First-principles data

B1 lead monosulfide, Crᵢ defect, Δμ at the growth limit of lowest defect ΔH_f by r2SCAN+rVV10 with HSE06 band edges (remark: further charges may be stable) => formation energy at the VBM for charge state +4 1.14 eV, formation energy at the VBM for charge state +3 0.93 eV, formation energy at the VBM for charge state +2 0.96 eV, formation energy at the VBM for charge state +1 1.28 eV
Hf₂TiS₆ (space group C2/m), V_Ti defect, Δμ at the growth limit of lowest defect ΔH_f by r2SCAN+rVV10 with HSE06 band edges => formation energy at the VBM for charge state +2 1.77 eV, formation energy at the VBM for charge state +1 2.40 eV, formation energy at the VBM for charge state 0 2.48 eV, formation energy at the VBM for charge state -1 3.53 eV
monoclinic Y2O3 (space group C2/m), Cl on O's site, site 2a at 0 0 0, in the growth that favours it most by r2SCAN with HSE06 band edges => formation energy at the VBM for charge state +1 -3.33 eV
BaSi(PO₄)₂ (space group C2/m), Mn_Si defect, Δμ at the growth limit of lowest defect ΔH_f by r2SCAN with HSE06 band edges => formation energy at the VBM for charge state -1 3.37 eV, formation energy at the VBM for charge state -2 8.32 eV
In2Te2Se (space group Cc), interstitial Se, in the growth that favours it most by r2SCAN+rVV10 with HSE06 band edges => formation energy at the VBM for charge state 0 1.29 eV, formation energy at the VBM for charge state -1 3.24 eV, formation energy at the VBM for charge state -2 4.67 eV
BaZn2(PO4)2 (space group P21/c), interstitial Ba, in the growth that favours it most by r2SCAN with HSE06 band edges (remark: further charges may be stable) => formation energy at the VBM for charge state +2 -4.81 eV
ordered Ga₀.₂₅Al₀.₇₅Sb (space group P4̄3m), Pr_Ga defect, Δμ at the growth limit of lowest defect ΔH_f by r2SCAN+rVV10 with HSE06 band edges => formation energy at the VBM for charge state +2 3.33 eV, formation energy at the VBM for charge state +1 2.75 eV, formation energy at the VBM for charge state 0 2.52 eV, formation energy at the VBM for charge state -1 3.98 eV
Sr₃WN₄ (space group Pmn2₁), W_Sr defect, 4b lattice site, (x, y, z) = (0.24, 0.33, 0.5), growth limit where this defect forms most easily by r2SCAN with HSE06 band edges => formation energy at the VBM for charge state +3 0.13 eV, formation energy at the VBM for charge state +1 3.67 eV, formation energy at the VBM for charge state 0 6.40 eV, formation energy at the VBM for charge state -2 12.66 eV
Ag₂SnSe₃ (space group Imm2), Cr_Sn defect, Δμ at the growth limit of lowest defect ΔH_f by r2SCAN+rVV10 with HSE06 band edges => formation energy at the VBM for charge state +1 1.74 eV, formation energy at the VBM for charge state 0 1.32 eV, formation energy at the VBM for charge state -1 1.67 eV
Ca₂BiGaO₆ (space group P2₁/c), V_Ca defect, Δμ from equilibrium with the host's decomposition products by r2SCAN with HSE06 band edges => formation energy at the VBM for charge state -2 6.29 eV
AgMg2InTe4 (space group I-42m), Mg vacancy, in the growth that favours it most by r2SCAN+rVV10 with HSE06 band edges (remark: further charges may be stable) => formation energy at the VBM for charge state +2 1.86 eV, formation energy at the VBM for charge state -1 2.31 eV, formation energy at the VBM for charge state -2 3.27 eV
rutile tin(IV) oxide (space group P4₂/mnm), Snᵢ defect, Δμ at the growth limit of lowest defect ΔH_f by r2SCAN with HSE06 band edges (remark: further charges may be stable) => formation energy at the VBM for charge state +4 -4.84 eV, formation energy at the VBM for charge state +3 -2.36 eV, formation energy at the VBM for charge state +1 3.12 eV, formation energy at the VBM for charge state 0 5.94 eV